Computed values

crystal & space group & functional & result \\
\hline
CuRh₂Ni₇ & P-1, #2 & DFT-r2SCAN & Rh-site Vzz 0.93 ×10²¹ V/m²; EFG asymmetry parameter η at the Rh site 0.44; Cu-site Vzz 0.44 ×10²¹ V/m²; EFG asymmetry parameter η at the Cu site 0.24; magnitude of the Cu quadrupole coupling constant 2.32 MHz; highest ν_NQR(Cu) 1.17 MHz \\
La3Rh2Au2Ge4 & Immm & DFT-r2SCAN & Rh-site Vzz -4.31 ×10²¹ V/m²; EFG asymmetry parameter η at the Rh site 0.08 \\
Ga₄PdRh₂Sr & R-3m, #166 & DFT-r2SCAN & Sr-site Vzz 0.65 ×10²¹ V/m²; EFG asymmetry parameter η at the Sr site 0.00; magnitude of the Sr quadrupole coupling constant 4.76 MHz; highest ν_NQR(Sr) 0.793 MHz \\
Y3Mg3CuSn2 & P-62m & DFT-r2SCAN & Y-site Vzz -2.63 ×10²¹ V/m²; EFG asymmetry parameter η at the Y site 0.37; Mg-site Vzz -0.64 ×10²¹ V/m²; EFG asymmetry parameter η at the Mg site 0.76; magnitude of the Mg quadrupole coupling constant 3.08 MHz; highest ν_NQR(Mg) 0.848 MHz \\
Ga₂AgCu₂ & Cmmm, #65 & DFT-r2SCAN & Cu-site Vzz 1.82 ×10²¹ V/m²; EFG asymmetry parameter η at the Cu site 0.37; magnitude of the Cu quadrupole coupling constant 9.67 MHz; highest ν_NQR(Cu) 4.95 MHz; Ag-site Vzz 7.68 ×10²¹ V/m²; EFG asymmetry parameter η at the Ag site 0.98 \\
K3Tl(SO4)2 & P-3m1 & DFT-r2SCAN & Tl-site Vzz -6.77 ×10²¹ V/m²; EFG asymmetry parameter η at the Tl site 0.00; S-site Vzz -1.02 ×10²¹ V/m²; EFG asymmetry parameter η at the S site 0.00; magnitude of the S quadrupole coupling constant 1.71 MHz; highest ν_NQR(S) 0.856 MHz \\
Ga₂In₂Sr₃ & C2/m, #12 & DFT-r2SCAN & In-site Vzz -12.3 ×10²¹ V/m²; EFG asymmetry parameter η at the In site 0.92; magnitude of the In quadrupole coupling constant 229 MHz; highest ν_NQR(In) 35.4 MHz; Ga-site Vzz 4.30 ×10²¹ V/m²; EFG asymmetry parameter η at the Ga site 0.49 \\
Au₂ScLa₂ & P4/mbm, #127 & DFT-r2SCAN & La-site Vzz 1.81 ×10²¹ V/m²; magnitude of the La quadrupole coupling constant 8.99 MHz; highest ν_NQR(La) 1.88 MHz; Sc-site Vzz 1.05 ×10²¹ V/m²; EFG asymmetry parameter η at the Sc site 0.00 \\